Calculated properties

RbTl2CrCl6 (P2_1/c, No. 14)
functional: HSE06 hybrid DFT
calculated smallest valence-to-conduction band separation at the same k-point: 3.36 eV
calculated electronic band gap Eg with SOC included: 3.27 eV

Ca(BH4)2 (P4_2/m, No. 84)
functional: r2SCAN meta-GGA
EFG tensor eigenvalue Vzz for Ca: 1.72 ×10²¹ V/m²
ηQ(Ca): 0.87
magnitude of e²qQ/h at the Ca site: 1.70 MHz
highest-frequency Ca NQR line: 0.335 MHz
EFG tensor eigenvalue Vzz for B: -0.149 ×10²¹ V/m²
ηQ(B): 0.17

NbFe6P4 (P-6m2, No. 187)
functional: r2SCAN meta-GGA
nearest-neighbour bond length d(Fe–P): 2.17 angstrom
nearest-neighbour bond length d(Nb–P): 2.69 angstrom

Ba2InWO6 (I4/mmm, No. 139)
functional: r2SCAN+U
electron effective mass mn* (density of states): 3.7 mₑ
NC (300 K): 1.8e+20 per cm³
energy of the next same-spin conduction band above the lowest conduction band: 0.15 eV
effective mass of a hole (m*h): 5.8 mₑ
hole DOS effective mass: 5.8 mₑ
effective density of states in the valence band at 300 K: 3.5e+20 per cm³

AsSeCl (P2_1/c, No. 14)
functional: r2SCAN+rVV10
conduction-band effective mass: 0.59 mₑ

C15H19NO4 (P-1, No. 2)
functional: r2SCAN+rVV10 shifted to the HSE06 gap
direct absorption edge (α = 1 μm⁻¹): 4.42 eV
calculated absorption onset energy minus bandgap: 0.08 eV
direct absorption edge (α = 10 μm⁻¹): 4.54 eV
direct optical absorption coefficient α at λ = 589 nm: 0.00 per μm
limiting efficiency of a 0.5-micrometre-thick solar cell based on the direct absorption spectrum: 0.0 %

rhombohedral double perovskite Ba2LaIrO6
functional: r2SCAN meta-GGA
V/N: 15.7 Å³ per atom

CoMnCrO4 (P4_122, No. 91), at 600 K
functional: r2SCAN+U
single-grain lattice thermal conductivity κl (a axis, 100 nm grain): 5.4 W/(m K)
κL ∥ b (within one 100 nm grain): 5.4 W/(m K)
κL along c in a single 100 nm grain: 4.6 W/(m K)